DFT results

## Ti2V2Si4As3P (space group I4mm)
PBEsol+DMFT results
electronic heat capacity coefficient γ: 12.18 mJ/(mol K²)

## L12 TiAl3
PBEsol+DMFT results
electronic heat capacity coefficient γ: 6.064 mJ/(mol K²)

## ZrNbC (space group P-62m)
PBEsol+DMFT results
electronic heat capacity coefficient γ: 7.179 mJ/(mol K²)

## Pd5Se(100) (space group C2/m), 7.7 Å film
PBEsol+DMFT results
electronic heat capacity coefficient γ: 16.038 mJ/(mol K²)

## NbCoNiAl (space group F-43m), at 3 GPa
PBEsol+DMFT results
electronic heat capacity coefficient γ: 17.668 mJ/(mol K²)

## Nb2Sn2S7Se (space group P3m1)
PBEsol+DMFT results
electronic heat capacity coefficient γ: 14.53 mJ/(mol K²)

## WMoRuNi (space group Pmm2)
PBEsol+DMFT results
electronic heat capacity coefficient γ: 10.176 mJ/(mol K²)

## NiRhPdGa (space group F-43m), +2% biaxial strain in the (001) plane
PBEsol+DMFT results
electronic heat capacity coefficient γ: 35.496 mJ/(mol K²)

## MgYCo3Cu (space group R3m)
PBEsol+DMFT results
electronic heat capacity coefficient γ: 92.94 mJ/(mol K²)

## Sc2Co3Al, (10-10) film, about 9 Å thick (on the ordered crystal's own axes), with Ir for the outermost Co
PBEsol+DMFT results
electronic heat capacity coefficient γ: 20.904 mJ/(mol K²)

## CoNiV2Sb4 (space group P-3m1), +1.5% biaxial strain in the (0001) plane, other dimensions held
PBEsol+DMFT results
electronic heat capacity coefficient γ: 27.072 mJ/(mol K²)

## Cr3N2 (space group R-3m)
PBEsol+DMFT results
electronic heat capacity coefficient γ: 13.265 mJ/(mol K²)

## Pd3Si (space group Pm-3m)
PBEsol+DMFT results
electronic heat capacity coefficient γ: 1.560 mJ/(mol K²)

## NaLiBa2Nb4O12 (space group I4/mmm), at 6 GPa
PBEsol+DMFT results
electronic heat capacity coefficient γ: 11.84 mJ/(mol K²)

## TaRu2 (space group P63/mmc)
PBEsol+DMFT results
electronic heat capacity coefficient γ: 7.068 mJ/(mol K²)

## B11 TiAu (space group P4/nmm)
PBEsol+DMFT results
electronic heat capacity coefficient γ: 2.926 mJ/(mol K²)